According to r2SCAN+U, SrCoSeO6 (C2) has a single-crystal elastic constant C11 of 270 GPa, a single-crystal elastic constant C12 of 102 GPa, a single-crystal elastic constant C13 of 62.6 GPa, a single-crystal elastic constant C22 of 259 GPa, a single-crystal elastic constant C23 of 60.9 GPa and a single-crystal elastic constant C33 of 152 GPa.
According to r2SCAN+rVV10, C26H24N2O4 (P-1) has a single-crystal elastic constant C24 of 14.9 GPa, a single-crystal elastic constant C25 of 5.1 GPa, a single-crystal elastic constant C26 of 14.0 GPa, a single-crystal elastic constant C34 of 0.0 GPa, a single-crystal elastic constant C35 of 0.4 GPa and a single-crystal elastic constant C36 of 1.2 GPa.
At the DFT (r2SCAN) level, Pd2Pt3In (Fddd) shows a single-crystal elastic constant C11 of 272 GPa, a single-crystal elastic constant C12 of 190 GPa, a single-crystal elastic constant C13 of 149 GPa, a single-crystal elastic constant C22 of 265 GPa, a single-crystal elastic constant C23 of 176 GPa and a single-crystal elastic constant C33 of 309 GPa.
At the DFT (r2SCAN) level, Ca2Ni4SnSi (P-3m1) shows a single-crystal elastic constant C11 of 190 GPa, a single-crystal elastic constant C12 of 81.6 GPa, a single-crystal elastic constant C13 of 24.0 GPa, a single-crystal elastic constant C33 of 101 GPa, a single-crystal elastic constant C44 of 19.4 GPa and a single-crystal elastic constant C14 of 0.5 GPa.
At the DFT (r2SCAN) level, Sc3HfZr (C2/m) shows a single-crystal elastic constant C44 of 21.0 GPa, a single-crystal elastic constant C55 of 46.1 GPa, a single-crystal elastic constant C66 of 40.3 GPa, a single-crystal elastic constant C15 of -9.0 GPa, a single-crystal elastic constant C25 of 3.6 GPa and a single-crystal elastic constant C35 of -0.9 GPa.
At the DFT (r2SCAN) level, Zr4GeSi3 (Pm) shows a single-crystal elastic constant C46 of 2.8 GPa.
According to r2SCAN+U, LiVSi2O6 (C2/c) has a single-crystal elastic constant C44 of 77.3 GPa, a single-crystal elastic constant C55 of 70.2 GPa, a single-crystal elastic constant C66 of 101 GPa, a single-crystal elastic constant C15 of 21.4 GPa, a single-crystal elastic constant C25 of 4.4 GPa and a single-crystal elastic constant C35 of -5.5 GPa.
At the r2SCAN+U level, AlCrIrO6 (P42nm) shows a single-crystal elastic constant C11 of 320 GPa, a single-crystal elastic constant C12 of 222 GPa, a single-crystal elastic constant C13 of 159 GPa, a single-crystal elastic constant C33 of 472 GPa, a single-crystal elastic constant C44 of 137 GPa and a single-crystal elastic constant C66 of 225 GPa.
According to DFT (r2SCAN), CeZn3 (Pnma) has a single-crystal elastic constant C11 of 76.6 GPa, a single-crystal elastic constant C12 of 48.2 GPa, a single-crystal elastic constant C13 of 43.2 GPa, a single-crystal elastic constant C22 of 129 GPa, a single-crystal elastic constant C23 of 26.9 GPa and a single-crystal elastic constant C33 of 124 GPa.
At the DFT (r2SCAN) level, Li2Pb2CuB4O10 (C2/c) shows a single-crystal elastic constant C46 of 1.4 GPa.
According to DFT (r2SCAN), Sr5Si7 (P-62m) has a single-crystal elastic constant C11 of 101 GPa, a single-crystal elastic constant C12 of 30.6 GPa, a single-crystal elastic constant C13 of 26.5 GPa, a single-crystal elastic constant C33 of 112 GPa and a single-crystal elastic constant C44 of 23.9 GPa.
According to DFT (r2SCAN), Sm3Si6N11 (P4bm) has a single-crystal elastic constant C11 of 297 GPa, a single-crystal elastic constant C12 of 136 GPa, a single-crystal elastic constant C13 of 65.7 GPa, a single-crystal elastic constant C33 of 311 GPa, a single-crystal elastic constant C44 of 94.7 GPa and a single-crystal elastic constant C66 of 146 GPa.
According to DFT (r2SCAN), CaGe2 (P-3m1) has a single-crystal elastic constant C11 of 118 GPa, a single-crystal elastic constant C12 of 29.6 GPa, a single-crystal elastic constant C13 of 28.3 GPa, a single-crystal elastic constant C33 of 106 GPa, a single-crystal elastic constant C44 of 42.5 GPa and a single-crystal elastic constant C14 of -7.2 GPa.
At the r2SCAN+rVV10 level, C26H38N6S2 (P-1) shows a single-crystal elastic constant C24 of 0.2 GPa, a single-crystal elastic constant C25 of -2.1 GPa, a single-crystal elastic constant C26 of 0.7 GPa, a single-crystal elastic constant C34 of -1.6 GPa, a single-crystal elastic constant C35 of -0.6 GPa and a single-crystal elastic constant C36 of 1.6 GPa.
At the r2SCAN+U level, SrCaCo(PO4)2 (P-1) shows a single-crystal elastic constant C24 of -3.7 GPa, a single-crystal elastic constant C25 of 5.0 GPa, a single-crystal elastic constant C26 of 4.6 GPa, a single-crystal elastic constant C34 of 15.2 GPa, a single-crystal elastic constant C35 of 9.2 GPa and a single-crystal elastic constant C36 of 3.8 GPa.
According to DFT (r2SCAN), CaPd2In2 (P21/m) has a single-crystal elastic constant C46 of -3.6 GPa.
According to DFT (r2SCAN), Ti2S (Pnma) has a single-crystal elastic constant C44 of 102 GPa, a single-crystal elastic constant C55 of 45.8 GPa and a single-crystal elastic constant C66 of 113 GPa.
At the DFT (r2SCAN) level, CsClO4 (Pnma) shows a single-crystal elastic constant C44 of 2.4 GPa, a single-crystal elastic constant C55 of 5.6 GPa and a single-crystal elastic constant C66 of 8.6 GPa.